Simulation summary

formula  symmetry  method  result
Ni3ZnB  Pm-3m  SevenNet-0 (machine-learned potential)  conventional cell volume 56.10 Å³; number of formula units Z 1
TiNbN2  P4/mmm  GGA-PBEsol  unit cell volume 40.15 Å³; number of atoms in the cell 4
Ag3F14  I4/m  GGA-PBE  unit-cell volume (Z = 2) 597.0 Å³
LaY3N4  Pm-3m  GGA-PBEsol  volume of the conventional unit cell (Z = 1) 122.5 Å³; volume per atom 15.32 Å³
ZnI2  P-3m1  rev-vdW-DF2  unit cell volume 95.97 Å³; number of atoms in the cell 3; volume per atom 31.99 Å³
BaAgGaSn2  I-4m2  r²SCAN  unit cell volume 272.7 Å³; number of formula units Z 2
FeCoPdIr  Pmmm  GGA-PBEsol  conventional cell volume 50.94 Å³; number of atoms in the cell 4
ScRuGe  P-62m  PET-OMat-S (machine-learned potential)  cell volume (Z = 3) 147.5 Å³; volume per atom 16.39 Å³
Sc6CS2  P2_1/c  r²SCAN  volume of the unit cell 336.6 Å³; number of formula units Z 2; volume per atom 18.70 Å³
Ru2Si  P6_3/mmc  PET-OMat-S (machine-learned potential)  unit cell volume (6 atoms) 80.43 Å³; volume per atom 13.41 Å³
Cs2HfO3  Cmcm  HSE06  cell volume 521.5 Å³; number of atoms in the cell 24
ZrNbI6  C2/m  rev-vdW-DF2  unit cell volume 568.6 Å³; number of atoms in the cell 16
Hf3S4Se2  P3m1  r²SCAN+D3(BJ)  conventional cell volume 209.6 Å³; number of formula units Z 1; volume per atom 23.29 Å³
orthorhombic ZnSb  Pbca  vdW-DF3-opt2  cell volume V (16 atoms) 393.4 Å³
orthorhombic ErCoO3  -  r²SCAN  volume of the conventional unit cell 200.0 Å³; number of formula units Z 4
AgIn4  I4_1/a  PET-OMat-S (machine-learned potential)  unit cell volume 514.4 Å³; number of formula units Z 4; volume per atom 25.72 Å³
BaZrIr4Al3  P4/mmm  r²SCAN  volume of the unit cell 166.5 Å³; number of formula units Z 1
Hf2S3  R-3m  SCAN+rVV10  conventional cell volume (hexagonal axes) 298.3 Å³; number of formula units Z 3; volume per atom 19.89 Å³
β-HgS  F-43m  LDA  unit cell volume 197.3 Å³; number of formula units Z 4; volume per atom 24.66 Å³
Fe7Co9  I4/mmm  EAM (force field)  unit-cell volume (32 atoms) 363.1 Å³
KTcF6  R-3m  r²SCAN  unit cell volume (hexagonal axes, 24 atoms) 361.4 Å³
moschelite (HgI)  -  vdW-DF3-opt2  volume of the unit cell 281.0 Å³; number of atoms in the cell 8
Cu2ZnGeSe4  C2  r²SCAN  cell volume (Z = 2) 349.1 Å³
Ti6Mn4CoPd  I4/mmm  r²SCAN  unit cell volume 321.1 Å³; number of atoms in the cell 24
MgSn2Se2Te  P3m1  BEEF-vdW  unit cell volume (6 atoms) 172.4 Å³
ordered ZrI1.5Br1.5  Pm  PBE+D3(BJ)  unit cell volume (8 atoms) 270.2 Å³
CsBaP  Pbcn  r²SCAN+rVV10  unit cell volume 1824 Å³; number of atoms in the cell 48; volume per atom 38.00 Å³
LiSiON  Pmn21  r²SCAN  conventional cell volume (Z = 2) 77.52 Å³; volume per atom 9.690 Å³
ordered Hg0.25Zn0.75S  P-43m  PBEsol+D3(BJ)  cell volume 160.7 Å³; number of atoms in the cell 8; volume per atom 20.09 Å³
K3AgAu2Cl6  C2/m  r²SCAN  cell volume 894.6 Å³; number of formula units Z 2; volume per atom 37.27 Å³
BaSrCaWO6  Cm  HISS+SOC  conventional cell volume 283.7 Å³; number of formula units Z 2
CdSn3Zn2O6  Cmm2  rev-vdW-DF2  conventional cell volume (Z = 2) 421.8 Å³; volume per atom 17.58 Å³